InZn₂Rh₅Y₂ (P4/mbm) / DFT-r2SCAN / Y 4d contribution to N(E_F) in states per eV per Y atom: 0.41 / Rh 4d contribution to N(E_F) in states per eV per Rh atom: 0.60 / Zn 3d contribution to N(E_F) in states per eV per Zn atom: 0.017 / In 5s contribution to N(E_F) in states per eV per In atom: 0.055 / In 5p contribution to N(E_F) in states per eV per In atom: 0.47